DFT results

Sr2OsZnO6 (C2/m) by r²SCAN (remark: another spin order may be lower) → total magnetization 2.0 μB per formula unit
Y2HfZrSb2 (P-4m2) by r²SCAN (remark: the magnetic order is undecided) → magnetic moment 0.81 μB per formula unit
MgBeTe2 (Pna21) by r²SCAN → total magnetic moment 0.00 μB/formula unit
SrMnF6 (R-3m) by r²SCAN (remark: other calculations of this phase find no net moment) → magnetic moment per formula unit 3.00 μB
FrFeF6 (R-3) by PBEsol (remark: other calculations of this phase find no net moment) → net moment per formula unit 3.00 μB
Cu2In2TiS4 (P4_2/mcm) by r2SCAN+rVV10 → net moment per formula unit 0.00 μB
Mo2N (Fd-3m) by r²SCAN → total magnetization 0.00 μB per formula unit
lautite (CuAsS) by r2SCAN+rVV10 → net magnetic moment 0.00 μB/formula unit
MgTiNb2 (P4/nmm) by r²SCAN → net moment 0.00 μB/formula unit
Co2FeTaO6 (R3) by r2SCAN+U → magnetic moment per formula unit 0.00 μB
NiCuAl3 (P2_1/m) by r²SCAN → total spin moment 0.00 μB/formula unit
chalcopyrite CuBS2 by HSE06 → net magnetic moment 0.00 μB/formula unit
GdMnO3 (Pnma) by r2SCAN+D3 → total spin moment 3.0 μB/formula unit
Pb3V2O8 (P2_1/c) by r2SCAN+rVV10 → magnetic moment per formula unit 0.00 μB
Sc3IrC4 (C2/m) by r²SCAN → net magnetic moment 0.00 μB/formula unit
Hg2SO4 (C2) by r2SCAN+rVV10 → net magnetic moment 0.00 μB per formula unit
Mg2MnGaN4 (Pmn2_1) by MS1 → magnetic moment 2.0 μB per formula unit
Co3Ag2Cu3 (P3m1) by HSE06 (remark: another spin order may be lower) → total magnetic moment 5.95 μB per formula unit
BaZn2O3 (Pna2_1) by r²SCAN → M_tot per f.u. 0.00 μB
K2CuBi (Cmcm) by r²SCAN → total magnetic moment per formula unit 0.00 μB
Y2ScAl (P4/mmm) by r²SCAN → magnetic moment per formula unit 0.00 μB
LaNbO3 (P4/mbm) by r²SCAN → total spin moment 0.00 μB/formula unit
RuCoNi (P2_1/m) by PBEsol (remark: another spin order may be lower) → total magnetic moment 1.40 μB per formula unit
Fe2OF3 (Pmn2_1) by PBEsol (remark: not the ground state; doubtful) → net magnetic moment 9.00 μB per formula unit
MnFe2Pt3 (P4/mmm) by LDA (VWN) (remark: not the ground state) → total spin moment per formula unit 10.68 μB
MnFePt2 (Pmmm) by PBEsol → total magnetic moment 0.00 μB per formula unit
Ru2TiGe (P4/mmm) by r²SCAN → magnetic moment 0.00 μB/formula unit
Tb4AsTe3 (I4/mmm) by r2SCAN+rVV10 (remark: 4f moments left out) → magnetic moment 0.00 μB/formula unit
Na2Mn3S4 (I-42m) by r²SCAN (remark: the magnetic order is undecided) → magnetic moment 5.00 μB per formula unit
VPdGe (P-62m) by HSE06 (remark: not the ground state) → magnetic moment 2.37 μB/formula unit
Na4Pd2O (P4/nmm) by r²SCAN → M_tot per f.u. 0.00 μB
NaLiMgCoF6 (R3) by r²SCAN (remark: another spin order may be lower) → total spin moment 3.0 μB/formula unit